We ran vdW-DF3-opt2 on CdAl2Te4 (space group P3m1) and found that its volume of the conventional unit cell is 221.2 Å³ and its number of atoms in the cell is 7.
We ran r²SCAN+rVV10 on Cu₂AlBr₈ (space group P-1) and found that its unit cell volume is 289.1 Å³ and its number of formula units Z is 1.
When ScInAlGaN₄ (space group Pm) is calculated with PET-MAD-S 1.6+D3(BJ) (machine-learned potential), the cell volume V is 101.0 Å³ and the number of formula units Z is 1.
When Sr₄Zn (space group I4/mmm) is calculated with PBEsol, the volume of the conventional unit cell is 418.2 Å³ and the number of formula units Z is 2.